Computed values

body-centered orthorhombic beryllium hydride, electrons / HSE06 with spin–orbit coupling / peak relaxation-time-normalized power factor at 300 K 10 ×10¹⁰ W/(m K² s) / peak relaxation-time-normalized power factor at 600 K 34 ×10¹⁰ W/(m K² s) / peak relaxation-time-normalized power factor at 900 K 62 ×10¹⁰ W/(m K² s)
GaLi5S4 (space group P2_1/m, monoclinic), electrons / HSE06 with spin–orbit coupling / peak relaxation-time-normalized power factor at 300 K with S at least 100 μV K⁻¹ in absolute value 3.6 ×10¹⁰ W/(m K² s) / peak relaxation-time-normalized power factor at 600 K with S at least 100 μV K⁻¹ in absolute value 13 ×10¹⁰ W/(m K² s)
bismuth indate (space group Pcca, orthorhombic), electrons / HSE06 with spin–orbit coupling / peak relaxation-time-normalized power factor at 300 K 2.4 ×10¹⁰ W/(m K² s) / peak relaxation-time-normalized power factor at 600 K 6.7 ×10¹⁰ W/(m K² s) / peak relaxation-time-normalized power factor at 900 K 12 ×10¹⁰ W/(m K² s)
CCdFO3Rb (space group P-6m2, hexagonal), electrons / HSE06 with spin–orbit coupling / peak relaxation-time-normalized power factor at 300 K 2.8 ×10¹⁰ W/(m K² s) / peak relaxation-time-normalized power factor at 600 K 7.7 ×10¹⁰ W/(m K² s) / peak relaxation-time-normalized power factor at 900 K 14 ×10¹⁰ W/(m K² s)
Cu2O4W (space group P-1, triclinic), holes / HSE06 with spin–orbit coupling (remark: The holes are so heavy that they may hop rather than move in bands, which the calculation assumes) / peak relaxation-time-normalized power factor at 300 K 5.2 ×10¹⁰ W/(m K² s) / peak relaxation-time-normalized power factor at 600 K 4.2 ×10¹⁰ W/(m K² s) / peak relaxation-time-normalized power factor at 900 K 4.3 ×10¹⁰ W/(m K² s)
BaBi2Sr2 (space group P-3m1, trigonal), electrons / HSE06 with spin–orbit coupling / peak relaxation-time-normalized power factor at 300 K 9.6 ×10¹⁰ W/(m K² s) / peak relaxation-time-normalized power factor at 600 K 30 ×10¹⁰ W/(m K² s) / peak relaxation-time-normalized power factor at 900 K 47 ×10¹⁰ W/(m K² s)
LaO6PdSb (space group P-31c, trigonal), electrons / r2SCAN with spin–orbit coupling / peak relaxation-time-normalized power factor at 300 K 19 ×10¹⁰ W/(m K² s) / peak relaxation-time-normalized power factor at 600 K 26 ×10¹⁰ W/(m K² s) / peak relaxation-time-normalized power factor at 900 K 26 ×10¹⁰ W/(m K² s)
Bi3GaO6 (space group Cmc2_1, orthorhombic), electrons / r2SCAN with spin–orbit coupling / peak relaxation-time-normalized power factor at 300 K 5.7 ×10¹⁰ W/(m K² s) / peak relaxation-time-normalized power factor at 600 K 12 ×10¹⁰ W/(m K² s) / peak relaxation-time-normalized power factor at 900 K 17 ×10¹⁰ W/(m K² s)
Ga7InSb8 (space group F-43m, cubic), holes / HSE06 with spin–orbit coupling / peak relaxation-time-normalized power factor at 600 K with S at least 100 μV K⁻¹ in absolute value 13 ×10¹⁰ W/(m K² s) / peak relaxation-time-normalized power factor at 900 K with S at least 100 μV K⁻¹ in absolute value 28 ×10¹⁰ W/(m K² s)
As3PRu2 (space group Pm, monoclinic), holes / r2SCAN with spin–orbit coupling (remark: The undoped crystal's own electrons and holes change the coefficient by 10 μV/K or more up to 10¹⁸ per cm³ at 600 K and up to 10²⁰ at 900 K, and the second set's often at heavier doping and lower temperature too. Those values hang on the gap, and on giving electrons and holes the same relaxation time. r2SCAN usually makes a gap too narrow. HSE06 gives these bands a gap of 0.84 eV) / peak relaxation-time-normalized power factor at 300 K with S at least 100 μV K⁻¹ in absolute value 14 ×10¹⁰ W/(m K² s)
Br6In2Zr (space group P4/mnc, tetragonal), holes / r2SCAN with spin–orbit coupling / peak relaxation-time-normalized power factor at 300 K 10 ×10¹⁰ W/(m K² s) / peak relaxation-time-normalized power factor at 600 K 16 ×10¹⁰ W/(m K² s) / peak relaxation-time-normalized power factor at 900 K 19 ×10¹⁰ W/(m K² s)
Cu2HgSnTeS3 (space group Cm), holes / r2SCAN with spin–orbit coupling (remark: The undoped crystal's own electrons and holes change the coefficient by 10 μV/K or more up to 10¹⁹ per cm³ at 300 K, up to 10²⁰ at 600 K and up to 10²⁰ at 900 K, and the second set's often at heavier doping and lower temperature too. Those values, of which some even have their sign reversed, hang on the gap, and on giving electrons and holes the same relaxation time. r2SCAN usually makes a gap too narrow. HSE06 gives these bands a gap of 0.51 eV) / peak relaxation-time-normalized power factor at 300 K 14 ×10¹⁰ W/(m K² s) / peak relaxation-time-normalized power factor at 600 K 39 ×10¹⁰ W/(m K² s) / peak relaxation-time-normalized power factor at 900 K 59 ×10¹⁰ W/(m K² s)
Al2CaF2O8Sr5 (space group Fmm2, orthorhombic), electrons / HSE06 with spin–orbit coupling / peak relaxation-time-normalized power factor at 300 K 2.6 ×10¹⁰ W/(m K² s) / peak relaxation-time-normalized power factor at 600 K 7.1 ×10¹⁰ W/(m K² s) / peak relaxation-time-normalized power factor at 900 K 13 ×10¹⁰ W/(m K² s)
O2RbSm (space group R-3m, rhombohedral), electrons / r2SCAN with spin–orbit coupling / peak relaxation-time-normalized power factor at 300 K 11 ×10¹⁰ W/(m K² s) / peak relaxation-time-normalized power factor at 600 K 30 ×10¹⁰ W/(m K² s) / peak relaxation-time-normalized power factor at 900 K 55 ×10¹⁰ W/(m K² s)
HfO8Sr6 (space group Fm-3m, cubic), holes / HSE06 with spin–orbit coupling / peak relaxation-time-normalized power factor at 300 K 29 ×10¹⁰ W/(m K² s) / peak relaxation-time-normalized power factor at 600 K 36 ×10¹⁰ W/(m K² s) / peak relaxation-time-normalized power factor at 900 K 39 ×10¹⁰ W/(m K² s)
Al3B4LaO12 (space group R32, rhombohedral), electrons / r2SCAN with spin–orbit coupling (remark: The electrons are so heavy that they may hop rather than move in bands, which the calculation assumes) / peak relaxation-time-normalized power factor at 300 K 3.0 ×10¹⁰ W/(m K² s) / peak relaxation-time-normalized power factor at 600 K 2.2 ×10¹⁰ W/(m K² s) / peak relaxation-time-normalized power factor at 900 K 1.8 ×10¹⁰ W/(m K² s)
Ta3N5 (space group Cmcm), electrons / r2SCAN with spin–orbit coupling / peak relaxation-time-normalized power factor at 300 K 7.4 ×10¹⁰ W/(m K² s) / peak relaxation-time-normalized power factor at 600 K 22 ×10¹⁰ W/(m K² s) / peak relaxation-time-normalized power factor at 900 K 44 ×10¹⁰ W/(m K² s)
Ba5F2N4Zr (space group Amm2, orthorhombic), holes / HSE06 with spin–orbit coupling / peak relaxation-time-normalized power factor at 300 K 7.5 ×10¹⁰ W/(m K² s) / peak relaxation-time-normalized power factor at 600 K 18 ×10¹⁰ W/(m K² s) / peak relaxation-time-normalized power factor at 900 K 29 ×10¹⁰ W/(m K² s)
β-magnesium sulphate, electrons / r2SCAN with spin–orbit coupling / peak relaxation-time-normalized power factor at 300 K 3.0 ×10¹⁰ W/(m K² s) / peak relaxation-time-normalized power factor at 600 K 8.3 ×10¹⁰ W/(m K² s) / peak relaxation-time-normalized power factor at 900 K 15 ×10¹⁰ W/(m K² s)
CdO4Pd3 (space group Pm-3n, cubic), holes / r2SCAN with spin–orbit coupling (remark: The undoped crystal's own electrons and holes change the coefficient by 10 μV/K or more up to 10²⁰ per cm³ at 300 K, up to 10²¹ at 600 K and up to 10²¹ at 900 K, and the second set's often at heavier doping and lower temperature too. Those values, of which some even have their sign reversed, hang on the overlap, and on giving electrons and holes the same relaxation time. r2SCAN can close a real gap) / peak relaxation-time-normalized power factor at 300 K 19 ×10¹⁰ W/(m K² s) / peak relaxation-time-normalized power factor at 600 K 30 ×10¹⁰ W/(m K² s) / peak relaxation-time-normalized power factor at 900 K 29 ×10¹⁰ W/(m K² s)
ReSTe (space group F-43m, cubic), holes / HSE06 with spin–orbit coupling / peak relaxation-time-normalized power factor at 300 K 4.9 ×10¹⁰ W/(m K² s) / peak relaxation-time-normalized power factor at 600 K 13 ×10¹⁰ W/(m K² s) / peak relaxation-time-normalized power factor at 900 K 24 ×10¹⁰ W/(m K² s)
AlFO4Sr3 (space group I4/mcm, tetragonal), electrons / r2SCAN with spin–orbit coupling / peak relaxation-time-normalized power factor at 300 K with S at least 100 μV K⁻¹ in absolute value 2.7 ×10¹⁰ W/(m K² s) / peak relaxation-time-normalized power factor at 600 K with S at least 100 μV K⁻¹ in absolute value 7.2 ×10¹⁰ W/(m K² s) / peak relaxation-time-normalized power factor at 900 K with S at least 100 μV K⁻¹ in absolute value 14 ×10¹⁰ W/(m K² s)
Mg4Se5Zn (space group R3m, rhombohedral), holes / HSE06 with spin–orbit coupling / peak relaxation-time-normalized power factor at 300 K 2.6 ×10¹⁰ W/(m K² s) / peak relaxation-time-normalized power factor at 900 K 21 ×10¹⁰ W/(m K² s)
Mg2ScNbN4 (space group P2/m), holes / r2SCAN with spin–orbit coupling (remark: The undoped crystal's own electrons and holes change the coefficient by 10 μV/K or more up to 10¹⁸ per cm³ at 600 K and up to 10¹⁹ at 900 K, and the second set's often at heavier doping and lower temperature too. Those values, of which some even have their sign reversed, hang on the gap, and on giving electrons and holes the same relaxation time. r2SCAN usually makes a gap too narrow. HSE06 gives these bands a gap of 1.08 eV) / peak relaxation-time-normalized power factor at 300 K 17 ×10¹⁰ W/(m K² s) / peak relaxation-time-normalized power factor at 600 K 47 ×10¹⁰ W/(m K² s) / peak relaxation-time-normalized power factor at 900 K 76 ×10¹⁰ W/(m K² s)
SrC2O4·H2O (space group P-1, triclinic), electrons / HSE06 with spin–orbit coupling / peak relaxation-time-normalized power factor at 300 K 8.1 ×10¹⁰ W/(m K² s) / peak relaxation-time-normalized power factor at 600 K 10 ×10¹⁰ W/(m K² s) / peak relaxation-time-normalized power factor at 900 K 9.1 ×10¹⁰ W/(m K² s)
half-Heusler AuSnTm, holes / hybrid DFT (HSE06) / peak relaxation-time-normalized power factor at 300 K 12 ×10¹⁰ W/(m K² s) / peak relaxation-time-normalized power factor at 600 K 31 ×10¹⁰ W/(m K² s) / peak relaxation-time-normalized power factor at 900 K 53 ×10¹⁰ W/(m K² s)
low-temperature monoclinic barium bismuthate (space group P2_1/c, monoclinic), electrons / r2SCAN with spin–orbit coupling (remark: The undoped crystal's own electrons and holes change the coefficient by 10 μV/K or more up to 10¹⁸ per cm³ at 300 K, up to 10¹⁹ at 600 K and up to 10²⁰ at 900 K, and the second set's often at heavier doping and lower temperature too. Those values hang on the gap, and on giving electrons and holes the same relaxation time. r2SCAN usually makes a gap too narrow. HSE06 gives these bands a gap of 0.60 eV) / peak relaxation-time-normalized power factor at 300 K 6.3 ×10¹⁰ W/(m K² s) / peak relaxation-time-normalized power factor at 600 K 22 ×10¹⁰ W/(m K² s) / peak relaxation-time-normalized power factor at 900 K 41 ×10¹⁰ W/(m K² s)
CaGaO5Sb (space group C2/c, monoclinic), holes / r2SCAN with spin–orbit coupling / peak relaxation-time-normalized power factor at 300 K 12 ×10¹⁰ W/(m K² s) / peak relaxation-time-normalized power factor at 600 K 21 ×10¹⁰ W/(m K² s) / peak relaxation-time-normalized power factor at 900 K 24 ×10¹⁰ W/(m K² s)
CaF8HfLi2 (space group I-4, tetragonal), electrons / r2SCAN with spin–orbit coupling (remark: The electrons are so heavy that they may hop rather than move in bands, which the calculation assumes) / peak relaxation-time-normalized power factor at 300 K 2.3 ×10¹⁰ W/(m K² s) / peak relaxation-time-normalized power factor at 600 K 1.3 ×10¹⁰ W/(m K² s) / peak relaxation-time-normalized power factor at 900 K 0.92 ×10¹⁰ W/(m K² s)
AlH6K2Li (space group R-3m, rhombohedral), holes / HSE06 with spin–orbit coupling / peak relaxation-time-normalized power factor at 300 K 13 ×10¹⁰ W/(m K² s) / peak relaxation-time-normalized power factor at 600 K 37 ×10¹⁰ W/(m K² s) / peak relaxation-time-normalized power factor at 900 K 55 ×10¹⁰ W/(m K² s)
FLa2NSe (space group C2/m, monoclinic), electrons / HSE06 with spin–orbit coupling / peak relaxation-time-normalized power factor at 300 K 5.9 ×10¹⁰ W/(m K² s) / peak relaxation-time-normalized power factor at 600 K 15 ×10¹⁰ W/(m K² s) / peak relaxation-time-normalized power factor at 900 K 22 ×10¹⁰ W/(m K² s)
Ba2Bi2O2Se3 (space group C2/m, monoclinic), electrons / r2SCAN with spin–orbit coupling (remark: The undoped crystal's own electrons and holes change the coefficient by 10 μV/K or more up to 10¹⁸ per cm³ at 900 K, and the second set's often at heavier doping and lower temperature too. Those values hang on the gap, and on giving electrons and holes the same relaxation time. r2SCAN usually makes a gap too narrow. HSE06 gives these bands a gap of 1.42 eV) / peak relaxation-time-normalized power factor at 300 K 15 ×10¹⁰ W/(m K² s) / peak relaxation-time-normalized power factor at 600 K 27 ×10¹⁰ W/(m K² s) / peak relaxation-time-normalized power factor at 900 K 33 ×10¹⁰ W/(m K² s)